Sr3YPd8 [R3m] | DFT-r2SCAN | unscreened Drude plasma frequency ħω_p 3.11 eV | lowest bare plasma energy over all polarisations 2.97 eV | lowest plasmon excitation energy 8.16 eV | LSPR quality factor −ε′/ε″ (λ = 633 nm) 0.27 | solar energy absorption of an opaque layer 44 % | visible light transmittance of a 10 nm film 27 %
SrLaCuTeSe2 [Cmcm] | r2SCAN+rVV10 (remark: has imaginary modes) | phonon ω_min (imaginary modes negative) -18 cm⁻¹ | highest lattice vibrational frequency 202 cm⁻¹ | highest Γ-point LO phonon wavenumber 202 cm⁻¹
SrCuGe (strontium copper germanide) [P213, no. 198], (001) face, slab thickness = 6.5 Å | DFT-r2SCAN | WF 2.93 eV
Cs2S2 [Immm] | r2SCAN+rVV10 | vibrational free energy F_vib at T = 50 K 20 meV per atom | vibrational free energy F_vib at T = 100 K 11 meV per atom | vibrational free energy F_vib at T = 200 K -22 meV per atom | vibrational free energy F_vib at T = 298 K -65 meV per atom | vibrational free energy F_vib at T = 600 K -243 meV per atom | vibrational free energy F_vib at T = 1000 K -538 meV per atom
Mg2Y2O5 (magnesium yttrium oxide) [P63/mmc, no. 194] | DFT-r2SCAN | electron effective mass m* 0.45 m₀
Ba2CoAuN (barium cobalt gold nitride) [P4/mmm, no. 123] | DFT-PBEsol | stiffness matrix element C33 252.5 GPa | stiffness matrix element C44 20.03 GPa | Poisson's ratio (Hill) 0.301 | longitudinal acoustic velocity (polycrystalline average) 3.729 km/s | transverse sound velocity v_t of the polycrystalline aggregate 1.991 km/s | Debye characteristic temperature from elastic data 234.6 K
Ba2VO3(PO4) [Cm] | DFT-r2SCAN | formation energy relative to the convex hull 74 meV per atom | cohesive energy 5.87 eV atom⁻¹ | calculated density 4.05 g cm⁻³
CrIn4 [Im-3m] | MACE-MPA-0 (machine-learned potential) | formation enthalpy 0.18 eV atom⁻¹